Simulation summary

Compound	Space group	Method	Remark	Result
Ta$_{0.91}$Y$_{0.09}$O$_{2.41}$ glass	-	r²SCAN+rVV10	a learned potential made the glass	material density 7.241 g/cm^3; elastic modulus 88.681 GPa; average cation coordination number 5.744; average nearest-neighbor bond length 1.998 Å; formation energy per atom (E$_{form}$) -3.092 eV/atom
intermetallic Mg$_2$PdAl$_6$	P-3m1	DFT (r2SCAN)	-	formation energy per atom -0.2 eV/atom